First-principles data

At the r2SCANh level, Sc₇Au₈YS₁₆ (space group #6) (remark: without LO-TO splitting) shows a highest optical phonon frequency at Γ of 403 cm⁻¹.